Simulation summary

NiWO4 [P21/c] by TASK (remark: other calculations of this phase find no net moment) => total magnetic moment 2.00 μB per formula unit
La₂Ni₉In [Cmmm] by r2SCAN => total magnetic moment 1.81 μB per formula unit
ZnWMoO₆ [P4₂nm] by r2SCAN => total magnetic moment 0.00 μB per formula unit
FeN2F2 [C2/m] by r2SCAN+rVV10 => total magnetic moment 0.00 μB per formula unit
NiFe [P4mm] by PBEsol (remark: another spin order may be lower) => total magnetic moment 3.19 μB per formula unit
La₄BeAl₂SiO₁₂ [I4/mmm] by HSE06 => total magnetic moment 0.00 μB per formula unit
V3TlO7 [P21/m] by r2SCAN (remark: another spin order may be lower) => total magnetic moment 2.00 μB per formula unit
MgCu₄Sb [F4̄3m] by r2SCAN => total magnetic moment 0.00 μB per formula unit
Sc₃Rh₄Hg₂H [I4/mmm] by r2SCAN => total magnetic moment 0.00 μB per formula unit
BaPd₃Pt₂ [P6/mmm] by PBEsol => total magnetic moment 0.00 μB per formula unit
TiMoPt₂ [Pmmm] by r2SCAN => total magnetic moment 0.00 μB per formula unit
SrGa5Sb3 [P-43m] by r2SCAN+rVV10 => total magnetic moment 0.00 μB per formula unit
Mn₂InTiTe₅ [P3] by r2SCAN+rVV10 (remark: the magnetic order is undecided) => total magnetic moment 1.4 μB per formula unit
PbLa₆O₄(PO₄)₄ [P1̄] by r2SCAN => total magnetic moment 0.00 μB per formula unit
NaYbO₂ [R3̄m] by r2SCAN (remark: the magnetic order is undecided) => total magnetic moment 1.0 μB per formula unit
TiCrSi₄C₆ [Pmm2] by HSE06 (remark: another spin order may be lower) => total magnetic moment 2.00 μB per formula unit
ilmenite NiTiO3 [R-3] by r2SCANh (remark: in its own antiferromagnetic order) => total magnetic moment 0.00 μB per formula unit
CeSbNSe₂ [P4/nmm] by r2SCAN+rVV10 => total magnetic moment 0.00 μB per formula unit
Ti₂Ta₃B₆ [Cmmm] by r2SCAN => total magnetic moment 0.00 μB per formula unit
TaCo₅ [C2/m] by SOGGA (remark: another spin order may be lower) => total magnetic moment 4.95 μB per formula unit
Pa₅Ni₄In [P4/m] by r2SCAN => total magnetic moment 0.00 μB per formula unit
Mn₃AlC [Pm3̄m] by LDA (remark: other calculations of this phase find no net moment) => total magnetic moment 6.52 μB per formula unit
BeGaBr₃ [P2₁/c] by r2SCAN => total magnetic moment 0.00 μB per formula unit
ScAlO₃ perovskite by r2SCAN+rVV10 => total magnetic moment 0.00 μB per formula unit